First-principles data

- V2SiO4 (space group Pnma): r2SCAN+U rms displacement along one axis at 298 K (V) 0.065 Å, rms displacement along one axis at 298 K (Si) 0.061 Å, rms displacement along one axis at 298 K (O) 0.073 Å